- MgCrO₂ in R3̄m, rhombohedral: PBEsol (remark: not the ground state) magnetic moment per formula unit 2.18 μB
- MnWO₄ (manganese tungstate) in Cmcm, orthorhombic: r2SCAN+U net moment 0.00 μB per formula unit
- PaS2 in P-62m: r²SCAN net magnetic moment per formula unit 0.00 μB
- CsV₂F₇ in C2/c, monoclinic: r²SCAN (remark: another spin order may be lower) net moment 4.0 μB per formula unit
- RbNiGeO4 in Pna21: PBE+U (remark: another spin order may be lower) magnetic moment 3.00 μB/formula unit
- Ti₁₆N₁₇ in I4/m, tetragonal: r2SCAN+rVV10 net moment per formula unit 0.00 μB
- Sr₃Cd₂Sn₃ in Cmcm, orthorhombic: r²SCAN total magnetic moment per formula unit 0.00 μB
- Mn₄C₃O in Cmmm, orthorhombic: optPBE-vdW (remark: another spin order may be lower) total spin moment per formula unit 10.33 μB
- YCuSb₂ in P4/nmm, tetragonal: r²SCAN net magnetic moment 0.00 μB per formula unit
- La₁₂SnSi₆ in Im3̄, cubic: r²SCAN net magnetic moment 0.00 μB per formula unit
- BaO (barium oxide) in Cmcm, orthorhombic: r2SCANh magnetic moment 0.00 μB/formula unit
- CoV3W2Te12 in P3m1: r²SCAN (remark: the magnetic order is undecided) net moment 3.16 μB per formula unit
- NiPtCl6 in R-3: TASK (remark: other calculations of this phase find no net moment) total magnetic moment 1.99 μB per formula unit
- Cs₂BeAlTiO₄(AsO₄) in Pc, monoclinic: r²SCAN net magnetic moment 0.00 μB per formula unit
- L12 Pt₃Sn: r²SCAN net moment 0.00 μB per formula unit
- ScNbC₂ in R3̄m, rhombohedral: r²SCAN net moment per formula unit 0.00 μB
- Zr₅RuSb₃ in P6₃/mcm, hexagonal: r²SCAN net moment per formula unit 0.00 μB
- RuNi5 in Pmmn: PBEsol magnetic moment 2.6 μB/formula unit
- CdI2-type GeI2 in P-3m1: r2SCAN+rVV10 total spin moment 0.00 μB/formula unit
- Mn2NiPt9 in P-3m1: PBEsol (remark: another spin order may be lower) net magnetic moment 9.41 μB per formula unit
- SbAs (antimony arsenide) in Pnma, orthorhombic: r²SCAN net magnetic moment 0.00 μB per formula unit
- CuHg₂InSe₄ in I4̄2m, tetragonal: HSE06+D3 magnetic moment per formula unit 0.00 μB
- FeS (iron(II) sulfide) in P6₃/mmc, hexagonal: LDA (remark: doubtful) net magnetic moment 0.00 μB per formula unit
- Ca₂Co₃P in R3̄m, rhombohedral: LDA (remark: another spin order may be lower) magnetic moment per formula unit 0.72 μB
- TaGeAs in Pnma, orthorhombic: r²SCAN magnetic moment per formula unit 0.00 μB
- Mn2O3 in Fdd2: r2SCAN+U total magnetic moment 8.0 μB per formula unit
- Pb₂Ni₃F₁₀ in C2/m, monoclinic: r²SCAN net moment 0.00 μB per formula unit
- BaAgIn₂Sn in I4mm, tetragonal: r²SCAN magnetic moment 0.00 μB per formula unit
- Ti₃SiC₂ (titanium silicon carbide) in P6₃/mmc, hexagonal: LDA total magnetic moment 0.00 μB/formula unit
- YbCu15ZnGa15Te32 in P1: HSEsol total magnetic moment per formula unit 0.00 μB
- FePt4Ni7 in P-1: r²SCAN (remark: another spin order may be lower) magnetic moment 10.22 μB per formula unit
- NiCrSb₂ in P6₃/mmc, hexagonal: optB86b-vdW (remark: not the ground state) net magnetic moment per formula unit 3.32 μB